Within r²SCAN+rVV10 with HSE06 band edges, Cmce Ga(100) on Fm-3m NaI(100) (remark: this method failed a lab check: a barrier's change between two metals on one substrate) is found to have an n-SBH of 2.56 eV and a p-SBH of 1.91 eV.
V3Rh3Co2 (space group Immm) (at 12 GPa) was studied in PBEsol, where its magnetic moment equals 0.1 Bohr magnetons per atom.
Within r²SCAN, Mg₃Ag₂Au (space group P3̄m1, no. 164) is found to have an elastic constant C11 of 138 GPa, an elastic constant C12 of 54.7 GPa, an elastic constant C13 of 40.5 GPa, an elastic constant C33 of 154 GPa, an elastic constant C44 of 27.6 GPa and an elastic constant C14 of -19.4 GPa.
Within r²SCAN, Ba₂InF₇ (space group P2₁/c, no. 14) is found to have an electron effective mass m_e* along the b direction of 0.60 m0, an electron m* at 9° relative to the a axis of 0.62 m0 and an electron effective mass along a direction 9° from the reciprocal axis c* of 0.66 m0.
Within r²SCAN+rVV10, the Ca₂SbF (001) surface (space group Cmce, no. 64) (outermost layer Sb, subsurface Ca) is found to have an out-of-plane displacement of outer antimony atoms (positive away from the slab centre) of -0.03 Å.
MgSb₂S₄ (space group C2/m, no. 12) was studied in r²SCAN+rVV10 shifted to the HSE06 gap, where its calculated blueshift of the absorption onset from the bandgap equals 0.52 eV, its optical absorption edge at 10 μm⁻¹ (direct transitions only) equals 3.10 eV, its α_dir(589 nm) equals 0.00 per μm and its ideal solar conversion efficiency of a 0.5 micron thick PV cell without phonon-assisted absorption equals 9.4 %.
Ba₂PtGa₇ (space group P4̄m2, no. 115) was studied in r²SCAN, where its formation energy from the elements equals -0.6 eV/atom.
Zr₂Pd₄Pt (space group C2/m, no. 12) was studied in r²SCAN, where its formation energy from the elements equals -0.8 eV/atom.